Simulation summary

HSE predicts that rhombohedral ordered In0.25Sc0.75N (space group R3m) ((0001)-plane biaxial strain: +3.6%) has a calculated band gap of 2.70 eV.

r²SCAN gives orthorhombic BaSrPbO4 (space group Cmcm) a calculated band gap of 1.79 eV.

HSE gives wurtz-stannite Li2CdGeO4 a calculated band gap of 4.22 eV.

HSE gives Li2Ag2Zn2GeSiO8 (space group P1) a calculated band gap of 2.79 eV.

LDA predicts that hexagonal VCrIr3Fe3 (space group P-6m2) (remark: doubtful) has a calculated band gap of 0.00 eV.

r²SCAN gives rhombohedral NbPd12Cu6 (space group R-3) a calculated band gap of 0.00 eV.

HSE gives tetragonal LiSrWF8 (space group I-4) a calculated band gap of 3.48 eV.

HSE predicts that monoclinic ordered TlTe0.25Se0.75 (space group C2/c) has a calculated band gap of 0.58 eV.

HSE predicts that K2CdSiS3Te (space group Cm) (on the lattice of Ag2CdSiS3Te) has a calculated band gap of 2.28 eV.

r²SCAN predicts that tetragonal CaCuF4 (space group I4_1/a) has a calculated band gap of 2.03 eV.

r2SCAN+rVV10 predicts that rhombohedral KPaS3 (space group R-3) has a calculated band gap of 2.11 eV.

HSE predicts that Sr2FeTcO6 (space group I4/m) has a calculated band gap of 0.00 eV.